DFT results

Ni1 Pd2 Sn1 (space group Fm-3m, #225) / hybrid DFT (HSE06) / volume per atom 15 Å³ per atom
As1 Ru1 Se1 (space group P21, #4) / DFT (r2SCAN) / C11 281 GPa / C12 68.4 GPa / C13 74.4 GPa / C22 341 GPa / C23 64.9 GPa / C33 289 GPa
CdBeS2 (space group I-42d), F on S's site, in the growth that favours it most / r2SCAN with HSE06 band edges (remark: further charges may be stable) / formation energy with the Fermi level at midgap 1.58 eV
C1 N1 V1 W1 (space group Amm2, #38) / DFT (r2SCAN) / mass density 11.33 g/cc / average nearest-neighbor distance ⟨d_NN⟩ 2.120 Å / a-axis length 2.842 Å / b 5.486 Å / unit-cell parameter c 9.806 Å / average distance from the V site to its 6 nearest neighbors 2.131 Å
B5 F3 O7 Sr1 (space group Cmc21, #36) / DFT (r2SCAN) / bulk-to-shear modulus ratio 1.12 / longitudinal acoustic velocity 5.42 km s⁻¹ / transverse elastic wave velocity v_t 3.46 km s⁻¹ / average elastic wave velocity v_m 3.80 km s⁻¹ / Debye temperature (Θ_D) 510 K / theoretical minimum κ_L 1.4 W m-1 K-1
Au1 Ge1 P1 (space group C2, #5) / HSE06+SOC / thermoelectric power of the undoped crystal along its lowest-resistivity direction at 300 K 284 μV K⁻¹ / thermoelectric power of the undoped crystal along its lowest-resistivity direction at 600 K 143 μV K⁻¹ / thermoelectric power of the undoped crystal along its lowest-resistivity direction at 900 K 93 μV K⁻¹ / S (undoped, second-best conducting axis, 300 K) -790 μV K⁻¹ / S (undoped, second-best conducting axis, 600 K) -406 μV K⁻¹ / S (undoped, second-best conducting axis, 900 K) -265 μV K⁻¹
Cu2 Hg1 S2 Se2 Sn1 (space group C2, #5) / HSE06+SOC / 300 K intrinsic carrier concentration 2.6e+14 per cm³ / 600 K intrinsic carrier concentration 1.1e+17 per cm³ / 900 K intrinsic carrier concentration 1.2e+18 per cm³
LaMgZn2Si2 (space group P-3m1) / DFT (r2SCAN) / K_0 78 GPa
Be2 Cd3 Se5 (space group Imm2, #44) / DFT (PBEsol) (remark: without LO-TO splitting) / highest-frequency Γ mode without LO–TO splitting 498 cm-1
Ag1 In1 Mo2 O8 (space group P-3m1, #164) / r2SCAN shifted to the HSE06 gap / n_∞ 1.93 / optical permittivity ε_opt 3.74 / real part of the complex refractive index at 589 nm 1.98 / optical birefringence (λ → ∞) 0.030 / double refraction for 589 nm light 0.026 / Abbe's number 30
Mo1 Pt1 (space group P4/mmm, #123) / DFT (r2SCAN) / near-Fermi-level density of states (DOS, window half-width ≈ 0.2 eV) 0.795 states/eV per atom / mean Fermi velocity ⟨v_F⟩ 4.741 10⁵ m/s / directionally averaged bare plasma frequency 6.723 eV / basal-plane Drude plasma energy ħω_p 7.116 eV / Drude plasma frequency for light polarized along c 5.858 eV / orientation-averaged ρλ product 6.980 10⁻¹⁶ Ω m²
Co4 Ir1 (space group I4/m, #87) / DFT (PBEsol) / elastic stiffness constant C13 158.6 GPa / elastic stiffness constant C33 295.4 GPa / elastic stiffness constant C44 186.9 GPa / largest atomic spin magnetic moment 1.270 μB / Voigt-Reuss-Hill Poisson ratio ν_VRH 0.245 / longitudinal wave speed c_L in a polycrystal 5.449 km s⁻¹
SrAg2BSe4 (space group I222) / DFT (r2SCAN) / principal EFG component V_zz at the B site 0.21 ×10²¹ V/m² / B-site field-gradient asymmetry parameter 0.46 / absolute value of eQV_zz/h at the boron nucleus 0.206 MHz / max. NQR freq. (B) 0.107 MHz / principal EFG component V_zz at the Se site -26.1 ×10²¹ V/m² / Se-site field-gradient asymmetry parameter 0.18
AuSb2As (space group Cm) / DFT (r2SCAN) / nearest-neighbour bond length d(Au–As) 2.64 Å / nearest-neighbour bond length d(Sb–As) 2.68 Å / nearest-neighbour bond length d(Au–Sb) 2.77 Å
(110)-oriented Ca5 O14 Te3 surface (space group Cmce, #64), outermost layer Ca, subsurface a half-occupied layer of Ca2O2 and O / DFT (r2SCAN) / calculated surface bandgap E_g 1.80 eV
glassy SiMgON (24.3 at.% Si, 18.3 at.% Mg, 38.5 at.% O and 18.9 at.% N) / DFT (r2SCAN) (remark: a learned potential made the glass) / formation energy per atom (ΔE_f) -2.261 eV/atom
Ag3 Ba1 Bi2 (space group C2/m, #12) / r2SCAN+rVV10 / ⟨q_Bader⟩(Ba) 1.28 e / ⟨q_Bader⟩(Ag) -0.09 e / ⟨q_Bader⟩(Bi) -0.50 e
TaTi3V6W2 (space group R-3m), R-3m order with 38% unlike pairs / DFT (r2SCAN) / volume per atom 15 Å³ per atom
Be1 O2 Zn1 (space group I-42d, #122), at T = 300 K / DFT (r2SCAN) / cubic-to-harmonic force ratio in percent at classical thermal displacements 16 / Γ_4ph as a percentage of Γ_total for heat-carrying phonons 4 / coherences' conductivity κ_C as a percentage of total lattice thermal conductivity 1
Mn1 Pu2 Si2 (space group C2/m, #12) / DFT (r2SCAN) / principal EFG component V_zz at the Mn site -1.26 ×10²¹ V/m² / Mn-site field-gradient asymmetry parameter 0.23 / absolute value of eQV_zz/h at the manganese nucleus 10.1 MHz / max. NQR freq. (Mn) 2.99 MHz
Sc5Ga2Bi2 (space group Cmce) / DFT (r2SCAN) / 3d orbital population per Sc atom (occupied states) 1.8 / band center ε_3d − E_F of occupied Sc states -1.78 eV / 4s orbital population per Ga atom (occupied states) 1.2 / band center ε_4s − E_F of occupied Ga states -6.57 eV / 4p orbital population per Ga atom (occupied states) 2.8 / band center ε_4p − E_F of occupied Ga states -2.03 eV
Li1 Se8 (space group Cm, #8) / MACE-MPA-0 (machine-learned potential) (remark: doubtful: it relaxed to a cell whose proportions differ from the given one's by over 8%) / lowest Γ-point phonon frequency excluding acoustic modes (imaginary reported as negative) -86.10 cm-1
SrO (space group P63/mmc) / RPA@r2SCAN / E − E_rocksalt 96.79 meV atom⁻¹
kappa-Al2O3, Al-site vacancy (VAl), 4a site (0.18, 0.35, 0.2), most favorable growth conditions for the defect / r2SCAN with HSE06 band edges / formation energy (charge +2, Fermi level at VBM) 2.98 eV / formation energy (charge +1, Fermi level at VBM) 4.07 eV / formation energy (charge 0, Fermi level at VBM) 6.18 eV / formation energy (charge -1, Fermi level at VBM) 7.47 eV / formation energy (charge -2, Fermi level at VBM) 8.16 eV / formation energy (charge -3, Fermi level at VBM) 10.90 eV